Compound & Symmetry & System & Method & Remark & Result \\
\hline
Ti₂ZnN MAX phase & - & [0001]–[112̄0] shear strain: +2.25% & vdW-DF & - & DOS within ~0.2 eV of EF 0.592 states/eV per atom; elastic strain energy 1.911 meV per atom; shearing stress 1.918 GPa \\
Sr₃BiN & P6₃/mmc & - & r²SCAN+rVV10 and r²SCAN & - & Froehlich coupling parameter of the electron polaron 0.541; electron polaron binding energy 13 meV; electron polaron mass 0.11 m₀; hole Fröhlich parameter αh 0.767; E_bind of the hole polaron 18 meV; hole-polaron mass m_pol 0.21 m₀ \\
Cs₂Co₃RhF₁₂ & C2/m & - & r²SCAN+U & - & Cs-site Vzz 0.77 ×10²¹ V/m²; asymmetry parameter of the electric field gradient at Cs 0.05; absolute value of the nuclear quadrupole coupling constant of cesium 0.064 MHz; highest nuclear quadrupole resonance frequency of cesium 0.014 MHz; Rh-site Vzz -3.16 ×10²¹ V/m²; asymmetry parameter of the electric field gradient at Rh 0.39 \\
potassium hexabromoniobate(IV) & P2₁/c & - & hybrid DFT (HSE06) & - & size of the largest magnetic moment inside any niobium atomic sphere 0.70 μB \\
Hf₂BBi & P6₃/mmc & - & DFT (r2SCAN) & - & stiffness matrix element C11 194 GPa; stiffness matrix element C12 89.3 GPa; stiffness matrix element C13 73.9 GPa; stiffness matrix element C33 199 GPa; stiffness matrix element C44 69.4 GPa \\
Ti₄Cu₃Zn₂ & C2/m & - & DFT (r2SCAN) & - & bulk modulus B0 125 GPa \\
NaCaSiO₃(OH) & P2₁ & - & r²SCANh & - & net spin moment 0.00 μ_B/atom \\
Ba₂PtZn & Amm2 & - & DFT (r2SCAN) & - & R(450 nm) 39 %; R(550 nm) 43 %; R(633 nm) 57 %; R(650 nm) 57 % \\
NdRuSi₃ & I4mm & - & DFT (r2SCAN) & - & DOS within ~0.2 eV of EF 0.427 states/eV per atom; spin polarization near the Fermi level 6.92 %; maximum local spin moment 3.111 μB \\
CrMoF₆ & R3̄ & absolute temperature 300 K & r²SCAN+U & - & κph 11 W m⁻¹ K⁻¹; κ_lat without phonon-isotope scattering 11 W m⁻¹ K⁻¹; lattice thermal conductivity at a grain size of 100 nm 7.8 W m⁻¹ K⁻¹; lattice thermal diffusivity αL 4.3 mm²/s; constant-volume heat capacity 2.61 MJ/(m³ K); anharmonic phonon linewidth as a percentage of phonon frequency (weighted by heat capacity) 1.7 \\
full-Heusler Ru₂TiSi & - & - & SCAN & - & formation energy from the elements -1.04 eV per atom \\
Zr₃TiN & P2₁/m & - & DFT (r2SCAN) & - & calculated density 6.14 g/cc; energy relative to competing phases 132 meV per atom; E_coh per atom 6.03 eV per atom; density of states at the Fermi level 0.90 per eV per atom \\
HfRu2Zn & P4/mmm & - & DFT (r2SCAN) & - & absorptive part of the interband relative permittivity at 0.5 eV 65; absorptive part of the interband relative permittivity at 0.75 eV 32; absorptive part of the interband relative permittivity at 1 eV 13; absorptive part of the interband relative permittivity at 1.25 eV 10; absorptive part of the interband relative permittivity at 1.5 eV 12; absorptive part of the interband relative permittivity at 2 eV 12 \\
praseodymium oxysulfide & P3̄m1 & absolute temperature 300 K & DFT (r2SCAN) & - & a-axis phonon thermal conductivity κph 16 W m⁻¹ K⁻¹; b-axis lattice thermal conductivity 16 W m⁻¹ K⁻¹; phonon thermal conductivity parallel to c 11 W m⁻¹ K⁻¹ \\
minrecordite (CaZn(CO₃)₂) & - & Nd_Ca & r²SCAN with HSE06 band edges & - & zero-phonon transition energy for hole capture by the q = -1 defect 4.93 eV; Franck–Condon shift for hole capture at charge -1 1.74 eV; avg. phonon energy (h⁺ capture at q = -1) 90 meV; classical NMP hole-capture barrier (initial charge state -1) 1.46 eV; luminescence band maximum for radiative capture of a hole by the defect with charge -1 3.19 eV; emission linewidth at room temperature for hole capture by the -1 charge state 0.96 eV \\
CaCu₄Al & Cmmm & - & DFT (r2SCAN) & - & bandwidth of hyperbolic dispersion 0.00 eV; ⟨ε2^inter⟩ (800–2500 nm) 24 \\
(100) LuCuAs₂ surface & P4/nmm & thickness t = 9.5 Å & mBEEF & - & DOS within ~0.2 eV of EF 0.316 states/eV per atom \\
Nb₂CrFe & Fm3̄m & - & DFT (r2SCAN) & - & logarithmic volume derivative of the magnetic moment 4.49; bulk modulus 198 GPa \\
niobium dioxyfluoride & Ima2 & - & DFT (r2SCAN) & - & volume 15.0 A^3/atom \\
TlAgFe₂Cl₈ & R3̄ & - & r²SCAN+U+rVV10 & - & net spin moment 0.00 μ_B/atom \\
Y₁₅ThN₁₆ & Im3̄m & - & DFT (r2SCAN) & - & modulus of rigidity 124 GPa; E 300 GPa \\
Tl2Pb3US6 & C2/m & - & hybrid DFT (HSE06) & - & theoretical band-gap energy 1.80 eV \\
fcc Au(111)/rhombohedral CaPtF₆(112̄0) interface, lattice match 2 & - & - & r²SCAN+rVV10 with HSE06 band edges & this method failed a lab check: a barrier's change between two metals on one substrate & n-type barrier height 0.976 eV; p-type barrier height 3.67 eV \\
NaCaAlH₆ & F4̄3m & - & hybrid DFT (HSE06) & - & theoretical Eg^dir 3.21 eV; theoretical band gap with SOC 3.21 eV \\
ZnBeGe₂N₄ & I4̄ & - & DD-r²SCANH with spin-orbit coupling & - & bandgap difference (lowest direct − fundamental, DD-r2SCANH) 0.00 eV \\
Rb4Zr6CCl18 & C2/m & - & r²SCAN+rVV10 & - & formation energy from the elements -2.22 eV per atom \\
Rb2Ag2USe4 & C2/m & - & r²SCAN+rVV10 & - & avg. Bader charge (Rb) 0.80 e; avg. Bader charge (Ag) 0.21 e; avg. Bader charge (U) 1.96 e; avg. Bader charge (Se) -1.00 e \\
Ba₇SrTi₈O₂₄ & I4mm & - & DFT (r2SCAN) & - & isotropic average of the electronic dielectric tensor 5.46 \\
LaGaOS₂ & Pca2₁ & - & DFT (r2SCAN) & - & refractive index for light polarized along the a axis 2.283; refractive index nb (E ∥ b) 2.365; nc 2.332 \\
K₃Sm₂ErS₆ & C2/m & - & r²SCAN+rVV10 shifted to the HSE06 gap & 4f levels left out & direct absorption onset at α = 1 μm⁻¹ 3.78 eV; theoretical absorption edge offset above Eg 0.61 eV; direct absorption onset at α = 10 μm⁻¹ 3.88 eV; α_dir(589 nm) 0.00 per μm; ideal solar cell efficiency for a 0.5 μm thick absorber with direct absorption only 0.3 % \\
Rb2MoO2F4 & Cmc21 & - & DFT (r2SCAN) & - & volume 16.7 A^3/atom \\
Pb₃Sn₃Se₄Te₂ & C2/m & - & SOGGA & - & formation energy from the elements -0.41 eV per atom \\